Simulation summary

Task: estimate the DFT-r2SCAN result for Ca8Rh2In (C2).
Answer: distance between the nearest calcium and rhodium atoms 2.88 Å and distance between the nearest calcium and indium atoms 3.15 Å

Task: estimate the r²SCAN+rVV10 result for Ba2AgAuSb2 (P-6m2).
Answer: distance between the nearest silver and antimony atoms 2.77 Å, distance between the nearest gold and antimony atoms 2.77 Å and distance between the nearest barium and gold atoms 3.61 Å

Q: What does DFT-r2SCAN give for MgNi6Si4 (P-6m2)?
A: The distance between the nearest nickel and silicon atoms is 2.25 Å and the distance between the nearest magnesium and silicon atoms is 2.80 Å.

Q: What does DFT-r2SCAN give for ZnB3O4(OH)3 (P21/c)?
A: The distance between the nearest hydrogen and oxygen atoms is 0.97 Å, the distance between the nearest boron and oxygen atoms is 1.35 Å and the distance between the nearest zinc and oxygen atoms is 1.92 Å.

Q: What does DFT-r2SCAN give for FeRh2 (Cm)?
A: The distance between the nearest iron and rhodium atoms is 2.56 Å and the dNN(Rh–Rh) is 2.63 Å.

Task: estimate the DFT-r2SCAN result for Sc4PtIn3 (P4/mmm).
Answer: distance between the nearest scandium and platinum atoms 2.82 Å and distance between the nearest scandium and indium atoms 3.13 Å

Q: What does DFT-r2SCAN give for Ti3VIr2 (P-3m1)?
A: The distance between the nearest titanium and iridium atoms is 2.62 Å and the distance between the nearest titanium and vanadium atoms is 2.66 Å.

Q: What does r²SCAN+rVV10 give for Ca2MgSb2 (Cmc21)?
A: The distance between the nearest magnesium and antimony atoms is 2.78 Å and the distance between the nearest calcium and antimony atoms is 3.14 Å.